First-principles data

HfZr2N3 (C2/m)
functional: PET-MAD-S 1.6 (machine-learned potential)
unit cell volume: 287.9 Å³
number of formula units Z: 4